Calculated properties

At the r2SCAN meta-GGA level, V$_{2}$Mn$_{4}$Si$_{5}$ (space group Ibam, No. 72) shows a max. atomic moment of 2.29 Bohr magnetons, a spontaneous magnetization of 0.00 T, an absolute DOS spin polarization at E$_{F}$ of 0.00 % and an E(lowest non-FM order) − E(FM) of -12 meV per magnetic atom.
According to revTPSS, La$_{2}$Rh$_{3}$Ga (space group R$\bar{3}$m, No. 166) has a total magnetic moment per atom of 0.00 μB/atom.
At the r2SCAN meta-GGA level, RuTa$_{2}$O$_{7}$F (space group Cmmm, No. 65) shows a magnitude of e²qQ/h at the Ta site of 3678 MHz, a Ta NQR frequency ν$_{NQR}$ (highest line) of 779 MHz, a principal component of the electric field gradient at the fluorine site of 14.1 ×10²¹ V/m² and an electric field gradient asymmetry η at the fluorine nucleus of 0.00.
At the r2SCAN+D3 level, tetragonal GdC$_{2}$ shows a spin magnetic moment of Gd of 6.93 Bohr magnetons.
According to PET-OMat-S (machine-learned potential), TaFeAs (space group P-62m) has an elastic stiffness coefficient c$_{44}$ of 86.40 GPa, a polycrystalline Poisson's ratio ν (Hill average) of 0.338, a longitudinal acoustic velocity (polycrystalline average) of 4.944 km/s, an aggregate shear-wave velocity V$_{S}$ of 2.448 km/s and a Debye temperature from elastic constants of 338.9 K.
According to r2SCAN+rVV10, monoclinic Cu$_{2}$SnS$_{3}$(010) covered by fcc Cu(111) has a minimum interfacial distance of 2.31 Å and an interface dipole of 0.0126 eV.
At the r2SCAN meta-GGA level, LaPdAl$_{3}$ (space group I4mm, No. 107) shows a lanthanum 5d occupation number per atom of 2.2, a mean energy of the filled lanthanum 5d states measured from the Fermi level of -2.00 eV, a lanthanum 4f occupation number per atom of 0.1, a mean energy of the filled lanthanum 4f states measured from the Fermi level of -1.56 eV, a palladium 4d occupation number per atom of 9.3 and a mean energy of the filled palladium 4d states measured from the Fermi level of -3.67 eV.
According to r2SCAN+rVV10 with HSE06 band edges, the orthorhombic Co$_{2}$Si(001)/sillenite Bi$_{12}$SiO$_{20}$(110) interface (remark: this method failed a lab check: a barrier's change between two metals on one substrate) has a p-type Schottky barrier of 2.12 eV.
At the r2SCAN+rVV10 level, AsSe$_{2}$ (space group P2$_{1}$, No. 4) shows a ρ$_{calc}$ of 5.03 g cm⁻³, a formation energy ΔE$_{cp}$ relative to the most competing phases of 21 meV/atom and a cohesive energy per atom of 2.91 eV per atom.
At the HSE06 hybrid DFT level, Rb$_{2}$PtTe$_{2}$ (space group Immm, No. 71) shows a calculated smallest direct gap of 2.29 eV, a calculated energy gap including spin-orbit interaction of 1.57 eV and a calculated lowest direct energy gap with spin–orbit effects of 2.16 eV.
According to r2SCAN+U, Fe$_{2}$VO$_{3}$(PO$_{4}$) (space group Cm, No. 8) has a calculated band-gap energy of 1.03 eV.
According to r2SCAN shifted to the HSE06 gap, RhTaO$_{4}$ (space group P2/c, No. 13) has a calculated energy difference ΔE (absorption onset minus band gap) of 0.54 eV, an energy at which direct absorption first reaches 10 per micrometre of 3.09 eV, a direct absorption coefficient at 589 nm of 0.00 per μm and a theoretical maximum power conversion efficiency of a 0.5 μm thick solar cell from direct absorption of 5.5 %.
At the r2SCAN meta-GGA level, Cs$_{2}$LiRhH$_{6}$ (space group P$\bar{3}$m1, No. 164) shows a bulk-to-shear modulus ratio of 1.74, a longitudinal sound velocity of 2.87 km/s, a v$_{t}$ of 1.64 km/s, an average speed of sound of 1.82 km/s, a characteristic Debye temperature Θ of 212 K and a minimum lattice thermal conductivity of 0.52 W/m·K.
At the r2SCAN with spin–orbit coupling level, holes in RbY(SeO3)Cl2 (space group P-1) (remark: The holes are so heavy that they may hop rather than move in bands, which the calculation assumes) shows a S (900 K, doping 1e+18 cm⁻³) of 837 μV K⁻¹, a S (900 K, doping 1e+19 cm⁻³) of 638 μV K⁻¹, a S (900 K, doping 1e+20 cm⁻³) of 440 μV K⁻¹ and a S (900 K, doping 1e+21 cm⁻³) of 244 μV K⁻¹.
At the r2SCAN meta-GGA level, Zn$_{3}$SeS$_{2}$ (space group Cc, No. 9) (remark: signs depend on the cell's orientation) shows an electronic part of the linear electro-optic coefficient r$_{33}$ of 1.85 pm/V, an electronic part of the linear electro-optic coefficient r$_{11}$ of -1.30 pm/V, an electronic part of the linear electro-optic coefficient r$_{62}$ of 1.30 pm/V, an electronic part of the linear electro-optic coefficient r$_{21}$ of 1.30 pm/V, an electronic part of the linear electro-optic coefficient r$_{42}$ of -0.93 pm/V and an electronic part of the linear electro-optic coefficient r$_{51}$ of -0.92 pm/V.
According to r2SCAN meta-GGA, Sr4F9 (space group I4/mmm) has an energy above hull (E$_{hull}$) of 40 meV/atom, a cohesive energy per atom of 5.04 eV per atom and a ρ$_{calc}$ of 4.39 g cm⁻³.
At the r2SCAN meta-GGA level, Tl3PO4 (space group P63) shows an ε$_{s}$ of 12.9.
According to r2SCAN meta-GGA, LaMnIrGe$_{2}$ (space group I$\bar{4}$m2, No. 119) has a Bader volume averaged over La sites of 21.2 Å^3, a Bader volume averaged over Mn sites of 12.6 Å^3, a Bader volume averaged over Ir sites of 23.0 Å^3 and a Bader volume averaged over Ge sites of 18.7 Å^3.
According to DFT (PBEsol), hexagonal LiO (space group P6$_{3}$/mmc, No. 194) has a lowest Γ-point phonon frequency excluding acoustic modes (imaginary reported as negative) of 129.9 cm^-1, a directionally averaged lattice thermal conductivity κ$_{L}$ at 300 K of 5.704 W/m·K, a κ$_{L}$ (⊥ c, 300 K) of 6.190 W/m·K, a lattice thermal conductivity κ$_{L}$ along c at 300 K of 4.734 W/m·K and an isotopically pure lattice thermal conductivity κ$_{pure}$ at 300 K, averaged over x, y and z of 5.755 W/m·K.
According to PET-OMat-S (machine-learned potential), Rb2Zn2AsSb (space group P-6m2) has an elastic stiffness coefficient c$_{44}$ of 11.19 GPa, a polycrystalline Poisson's ratio ν (Hill average) of 0.207, a longitudinal acoustic velocity (polycrystalline average) of 3.399 km/s, an aggregate shear-wave velocity V$_{S}$ of 2.066 km/s and a Debye temperature from elastic constants of 213.3 K.
According to r2SCAN+rVV10 with HSE06 band edges, a Ga-site vacancy in Ga$_{2}$TeSe$_{4}$ (space group I4/m, No. 87) (remark: further charges may be stable) has a triple acceptor level (-2/-3) above E$_{v}$ of 0.75 eV and a triple acceptor level (-2/-3) below E$_{c}$ of 1.45 eV.
At the r2SCAN meta-GGA level, IrSiTe (space group P2$_{1}$/c, No. 14) (at T = 600 K) shows a cubic-to-harmonic force ratio in percent at classical thermal displacements of 17, a four-phonon share of heat-carrying phonon scattering in per cent of 5 and a percentage of lattice thermal conductivity from wave-like tunnelling of 1.
According to rVV10, NbS2F2 (space group P-1) (at 1 GPa) has a calculated band-gap energy of 1.47 eV.
According to TPSS, double perovskite Ba$_{2}$YSbO$_{6}$ has a volume of 15.1 Å^3/atom.